BiScSe$_{3}$ (space group No. 160), p-type transport / HSE06 + spin-orbit coupling / Seebeck coefficient at 600 K (doping 1e+18 per cm³) 482 μV/K / Seebeck coefficient at 600 K (doping 1e+19 per cm³) 292 μV/K / Seebeck coefficient at 600 K (doping 1e+20 per cm³) 135 μV/K / Seebeck coefficient at 600 K (doping 1e+21 per cm³) 41 μV/K
rock salt ZrC (space group No. 225), n-type carriers / HSE06 + spin-orbit coupling / Seebeck coefficient at 600 K (doping 1e+18 per cm³) -15 μV/K / Seebeck coefficient at 600 K (doping 1e+19 per cm³) -15 μV/K / Seebeck coefficient at 600 K (doping 1e+20 per cm³) -16 μV/K / Seebeck coefficient at 600 K (doping 1e+21 per cm³) -16 μV/K
sinoite (Si$_{2}$ON$_{2}$), p-type transport / r2SCAN + spin-orbit coupling / Seebeck coefficient at 600 K (doping 1e+18 per cm³) 741 μV/K / Seebeck coefficient at 600 K (doping 1e+19 per cm³) 543 μV/K / Seebeck coefficient at 600 K (doping 1e+20 per cm³) 347 μV/K / Seebeck coefficient at 600 K (doping 1e+21 per cm³) 167 μV/K
CaSi$_{2}$B$_{2}$O$_{8}$ (space group No. 2), p-type transport / HSE06 + spin-orbit coupling / Seebeck coefficient at 600 K (doping 1e+18 per cm³) 714 μV/K / Seebeck coefficient at 600 K (doping 1e+19 per cm³) 516 μV/K / Seebeck coefficient at 600 K (doping 1e+20 per cm³) 318 μV/K / Seebeck coefficient at 600 K (doping 1e+21 per cm³) 126 μV/K
Heusler Ru$_{2}$VGa, p-type transport / r2SCAN + spin-orbit coupling (remark: The undoped crystal's own electrons and holes change the coefficient by 10 μV/K or more up to 10²¹ per cm³ at 300 K, up to 10²¹ at 600 K and up to 10²¹ at 900 K, and the second set's often at heavier doping and lower temperature too. Those values hang on the overlap, and on giving electrons and holes the same relaxation time. HSE06 gives these bands no gap) / Seebeck coefficient at 600 K (doping 1e+18 per cm³) 2 μV/K / Seebeck coefficient at 600 K (doping 1e+19 per cm³) 2 μV/K / Seebeck coefficient at 600 K (doping 1e+20 per cm³) 3 μV/K / Seebeck coefficient at 600 K (doping 1e+21 per cm³) 10 μV/K
BaSr2AsN (space group P4/mmm), electrons / HSE06 + spin-orbit coupling / Seebeck coefficient at 600 K (doping 1e+18 per cm³) -417 μV/K / Seebeck coefficient at 600 K (doping 1e+19 per cm³) -248 μV/K / Seebeck coefficient at 600 K (doping 1e+20 per cm³) -112 μV/K
Ca4GeP4 (space group P42/nmc), electrons / r2SCAN + spin-orbit coupling (remark: The undoped crystal's own electrons and holes change the coefficient by 10 μV/K or more up to 10¹⁸ per cm³ at 600 K and up to 10¹⁹ at 900 K, and the second set's often at heavier doping and lower temperature too. Those values hang on the gap, and on giving electrons and holes the same relaxation time. r2SCAN usually makes a gap too narrow. HSE06 gives these bands a gap of 0.79 eV) / Seebeck coefficient at 600 K (doping 1e+18 per cm³) -241 μV/K / Seebeck coefficient at 600 K (doping 1e+19 per cm³) -299 μV/K / Seebeck coefficient at 600 K (doping 1e+20 per cm³) -131 μV/K
PbTi$_{3}$O$_{7}$ (space group No. 11), p-type transport / HSE06 + spin-orbit coupling / Seebeck coefficient at 600 K (doping 1e+18 per cm³) 703 μV/K / Seebeck coefficient at 600 K (doping 1e+19 per cm³) 505 μV/K / Seebeck coefficient at 600 K (doping 1e+20 per cm³) 307 μV/K / Seebeck coefficient at 600 K (doping 1e+21 per cm³) 113 μV/K
Zn(AsF6)2 (space group P-1), holes / HSE06 + spin-orbit coupling (remark: The holes are so heavy that they may hop rather than move in bands, which the calculation assumes) / Seebeck coefficient at 600 K (doping 1e+18 per cm³) 869 μV/K / Seebeck coefficient at 600 K (doping 1e+19 per cm³) 670 μV/K / Seebeck coefficient at 600 K (doping 1e+20 per cm³) 472 μV/K / Seebeck coefficient at 600 K (doping 1e+21 per cm³) 274 μV/K
Na3POS3 (space group Cmc21), holes / HSE06 + spin-orbit coupling (remark: The holes are so heavy that they may hop rather than move in bands, which the calculation assumes) / Seebeck coefficient at 600 K (doping 1e+18 per cm³) 786 μV/K / Seebeck coefficient at 600 K (doping 1e+19 per cm³) 588 μV/K / Seebeck coefficient at 600 K (doping 1e+20 per cm³) 390 μV/K / Seebeck coefficient at 600 K (doping 1e+21 per cm³) 195 μV/K
ZnScF$_{5}$ (space group No. 15), n-type carriers / r2SCAN + spin-orbit coupling / Seebeck coefficient at 600 K (doping 1e+18 per cm³) -572 μV/K / Seebeck coefficient at 600 K (doping 1e+19 per cm³) -375 μV/K / Seebeck coefficient at 600 K (doping 1e+20 per cm³) -195 μV/K / Seebeck coefficient at 600 K (doping 1e+21 per cm³) -89 μV/K
Sr$_{6}$Te$_{3}$SeS$_{2}$ (space group No. 12), p-type transport / HSE06 + spin-orbit coupling / Seebeck coefficient at 600 K (doping 1e+18 per cm³) 509 μV/K / Seebeck coefficient at 600 K (doping 1e+19 per cm³) 315 μV/K / Seebeck coefficient at 600 K (doping 1e+20 per cm³) 148 μV/K / Seebeck coefficient at 600 K (doping 1e+21 per cm³) 63 μV/K
In$_{2}$Se$_{2}$S (space group No. 109), p-type transport / r2SCAN + spin-orbit coupling / Seebeck coefficient at 600 K (doping 1e+18 per cm³) 669 μV/K / Seebeck coefficient at 600 K (doping 1e+19 per cm³) 472 μV/K / Seebeck coefficient at 600 K (doping 1e+20 per cm³) 284 μV/K / Seebeck coefficient at 600 K (doping 1e+21 per cm³) 119 μV/K
SrTeO$_{4}$ (space group No. 60), p-type transport / r2SCAN + spin-orbit coupling / Seebeck coefficient at 600 K (doping 1e+18 per cm³) 812 μV/K / Seebeck coefficient at 600 K (doping 1e+19 per cm³) 614 μV/K / Seebeck coefficient at 600 K (doping 1e+20 per cm³) 416 μV/K / Seebeck coefficient at 600 K (doping 1e+21 per cm³) 221 μV/K
Sr$_{4}$Bi$_{2}$O (space group No. 11), p-type transport / r2SCAN + spin-orbit coupling (remark: The undoped crystal's own electrons and holes change the coefficient by 10 μV/K or more up to 10¹⁹ per cm³ at 600 K and up to 10²⁰ at 900 K, and the second set's often at heavier doping and lower temperature too. Those values, of which some even have their sign reversed, hang on the gap, and on giving electrons and holes the same relaxation time. r2SCAN usually makes a gap too narrow. HSE06 gives these bands a gap of 0.14 eV) / Seebeck coefficient at 600 K (doping 1e+18 per cm³) -28 μV/K / Seebeck coefficient at 600 K (doping 1e+19 per cm³) 261 μV/K / Seebeck coefficient at 600 K (doping 1e+20 per cm³) 149 μV/K / Seebeck coefficient at 600 K (doping 1e+21 per cm³) 46 μV/K
VO(PO4) (space group P4/n), electrons / HSE06 + spin-orbit coupling (remark: The electrons are so heavy that they may hop rather than move in bands, which the calculation assumes) / Seebeck coefficient at 600 K (doping 1e+18 per cm³) -837 μV/K / Seebeck coefficient at 600 K (doping 1e+19 per cm³) -639 μV/K / Seebeck coefficient at 600 K (doping 1e+20 per cm³) -440 μV/K / Seebeck coefficient at 600 K (doping 1e+21 per cm³) -244 μV/K
V$_{2}$O$_{5}$ (space group No. 14), p-type transport / HSE06 + spin-orbit coupling (remark: The holes are so heavy that they may hop rather than move in bands, which the calculation assumes) / Seebeck coefficient at 600 K (doping 1e+18 per cm³) 840 μV/K / Seebeck coefficient at 600 K (doping 1e+19 per cm³) 642 μV/K / Seebeck coefficient at 600 K (doping 1e+20 per cm³) 444 μV/K / Seebeck coefficient at 600 K (doping 1e+21 per cm³) 246 μV/K
ε-HfH$_{2}$ (space group No. 139), p-type transport / r2SCAN + spin-orbit coupling (remark: The undoped crystal's own electrons and holes change the coefficient by 10 μV/K or more up to 10²¹ per cm³ at 300 K, up to 10²¹ at 600 K and up to 10²¹ at 900 K, and the second set's often at heavier doping and lower temperature too. Those values, of which some even have their sign reversed, hang on the overlap, and on giving electrons and holes the same relaxation time. r2SCAN can close a real gap. HSE06 gives these bands no gap) / Seebeck coefficient at 600 K (doping 1e+18 per cm³) -10 μV/K / Seebeck coefficient at 600 K (doping 1e+19 per cm³) -10 μV/K / Seebeck coefficient at 600 K (doping 1e+20 per cm³) -10 μV/K / Seebeck coefficient at 600 K (doping 1e+21 per cm³) -8 μV/K
RbPt$_{2}$Se$_{3}$ (space group No. 166), p-type transport / HSE06 + spin-orbit coupling / Seebeck coefficient at 600 K (doping 1e+18 per cm³) 701 μV/K / Seebeck coefficient at 600 K (doping 1e+19 per cm³) 503 μV/K / Seebeck coefficient at 600 K (doping 1e+20 per cm³) 308 μV/K / Seebeck coefficient at 600 K (doping 1e+21 per cm³) 134 μV/K
PrCuPb (space group P63/mmc), holes / hybrid DFT (HSE06) / Seebeck coefficient at 600 K (doping 1e+18 per cm³) -12 μV/K / Seebeck coefficient at 600 K (doping 1e+19 per cm³) -12 μV/K / Seebeck coefficient at 600 K (doping 1e+20 per cm³) -12 μV/K / Seebeck coefficient at 600 K (doping 1e+21 per cm³) -10 μV/K
chalcopyrite NaPN$_{2}$ (space group No. 122), p-type transport / HSE06 + spin-orbit coupling / Seebeck coefficient at 600 K (doping 1e+18 per cm³) 850 μV/K / Seebeck coefficient at 600 K (doping 1e+19 per cm³) 652 μV/K / Seebeck coefficient at 600 K (doping 1e+20 per cm³) 454 μV/K / Seebeck coefficient at 600 K (doping 1e+21 per cm³) 257 μV/K
Bi$_{2}$ZnO$_{4}$ (space group No. 12), n-type carriers / r2SCAN + spin-orbit coupling / Seebeck coefficient at 600 K (doping 1e+18 per cm³) -581 μV/K / Seebeck coefficient at 600 K (doping 1e+19 per cm³) -383 μV/K / Seebeck coefficient at 600 K (doping 1e+20 per cm³) -193 μV/K / Seebeck coefficient at 600 K (doping 1e+21 per cm³) -54 μV/K
AlGaSrSe₄ (space group P4/nbm), n-type carriers / HSE06 + spin-orbit coupling / Seebeck coefficient at 600 K (doping 1e+18 per cm³) -449 μV/K / Seebeck coefficient at 600 K (doping 1e+19 per cm³) -256 μV/K / Seebeck coefficient at 600 K (doping 1e+20 per cm³) -105 μV/K
ZrS$_{2}$ (space group No. 166), n-type carriers / HSE06 + spin-orbit coupling / Seebeck coefficient at 600 K (doping 1e+18 per cm³) -659 μV/K / Seebeck coefficient at 600 K (doping 1e+19 per cm³) -461 μV/K / Seebeck coefficient at 600 K (doping 1e+20 per cm³) -267 μV/K / Seebeck coefficient at 600 K (doping 1e+21 per cm³) -102 μV/K
tetragonal TaO(PO$_{4}$), p-type transport / r2SCAN + spin-orbit coupling / Seebeck coefficient at 600 K (doping 1e+18 per cm³) 813 μV/K / Seebeck coefficient at 600 K (doping 1e+19 per cm³) 614 μV/K / Seebeck coefficient at 600 K (doping 1e+20 per cm³) 416 μV/K / Seebeck coefficient at 600 K (doping 1e+21 per cm³) 222 μV/K
3R-Ta$_{2}$CS$_{2}$, n-type carriers / r2SCAN + spin-orbit coupling (remark: The undoped crystal's own electrons and holes change the coefficient by 10 μV/K or more up to 10²¹ per cm³ at 300 K, up to 10²¹ at 600 K and up to 10²¹ at 900 K, and the second set's often at heavier doping and lower temperature too. Those values hang on the overlap, and on giving electrons and holes the same relaxation time. r2SCAN can close a real gap) / Seebeck coefficient at 600 K (doping 1e+18 per cm³) -18 μV/K / Seebeck coefficient at 600 K (doping 1e+19 per cm³) -18 μV/K / Seebeck coefficient at 600 K (doping 1e+20 per cm³) -18 μV/K / Seebeck coefficient at 600 K (doping 1e+21 per cm³) -15 μV/K
Ag$_{2}$CuPSe$_{4}$ (space group No. 82), p-type transport / r2SCAN + spin-orbit coupling (remark: The undoped crystal's own electrons and holes change the coefficient by 10 μV/K or more up to 10¹⁸ per cm³ at 600 K and up to 10¹⁹ at 900 K, and the second set's often at heavier doping and lower temperature too. Those values, of which some even have their sign reversed, hang on the gap, and on giving electrons and holes the same relaxation time. r2SCAN usually makes a gap too narrow. HSE06 gives these bands a gap of 1.22 eV) / Seebeck coefficient at 600 K (doping 1e+18 per cm³) 620 μV/K / Seebeck coefficient at 600 K (doping 1e+19 per cm³) 548 μV/K / Seebeck coefficient at 600 K (doping 1e+20 per cm³) 354 μV/K / Seebeck coefficient at 600 K (doping 1e+21 per cm³) 172 μV/K
MgHg2Cd2Se5 (space group I-4m2), holes / HSE06 + spin-orbit coupling / Seebeck coefficient at 600 K (doping 1e+18 per cm³) 605 μV/K / Seebeck coefficient at 600 K (doping 1e+19 per cm³) 408 μV/K / Seebeck coefficient at 600 K (doping 1e+20 per cm³) 223 μV/K / Seebeck coefficient at 600 K (doping 1e+21 per cm³) 74 μV/K
Ag2CdGeTeSe3 (space group Cm), holes / HSE06 + spin-orbit coupling / Seebeck coefficient at 600 K (doping 1e+18 per cm³) 583 μV/K / Seebeck coefficient at 600 K (doping 1e+19 per cm³) 392 μV/K / Seebeck coefficient at 600 K (doping 1e+20 per cm³) 220 μV/K / Seebeck coefficient at 600 K (doping 1e+21 per cm³) 98 μV/K
BaH$_{2}$ (space group No. 62), n-type carriers / HSE06 + spin-orbit coupling / Seebeck coefficient at 600 K (doping 1e+18 per cm³) -645 μV/K / Seebeck coefficient at 600 K (doping 1e+19 per cm³) -447 μV/K / Seebeck coefficient at 600 K (doping 1e+20 per cm³) -254 μV/K / Seebeck coefficient at 600 K (doping 1e+21 per cm³) -94 μV/K
Ag$_{5}$VO$_{4}$F$_{2}$ (space group No. 38), n-type carriers / HSE06 + spin-orbit coupling / Seebeck coefficient at 600 K (doping 1e+18 per cm³) -617 μV/K / Seebeck coefficient at 600 K (doping 1e+19 per cm³) -420 μV/K / Seebeck coefficient at 600 K (doping 1e+20 per cm³) -226 μV/K / Seebeck coefficient at 600 K (doping 1e+21 per cm³) -68 μV/K
La$_{3}$Si$_{3}$Cl$_{2}$ (space group No. 12), n-type carriers / r2SCAN + spin-orbit coupling (remark: The undoped crystal's own electrons and holes change the coefficient by 10 μV/K or more up to 10²¹ per cm³ at 300 K, up to 10²¹ at 600 K and up to 10²¹ at 900 K, and the second set's often at heavier doping and lower temperature too. Those values hang on the overlap, and on giving electrons and holes the same relaxation time. r2SCAN can close a real gap. HSE06 gives these bands no gap) / Seebeck coefficient at 600 K (doping 1e+18 per cm³) -17 μV/K / Seebeck coefficient at 600 K (doping 1e+19 per cm³) -17 μV/K / Seebeck coefficient at 600 K (doping 1e+20 per cm³) -17 μV/K / Seebeck coefficient at 600 K (doping 1e+21 per cm³) -16 μV/K